DFT results

Calculations on free carriers (electrons) in Mg2TaN3 [Cmc2_1] with HSE06 with spin–orbit coupling yield a Seebeck coefficient at 600 K (doping 1e+18 per cm³) of -630 μV/K, a Seebeck coefficient at 600 K (doping 1e+19 per cm³) of -432 μV/K, a Seebeck coefficient at 600 K (doping 1e+20 per cm³) of -245 μV/K and a Seebeck coefficient at 600 K (doping 1e+21 per cm³) of -105 μV/K.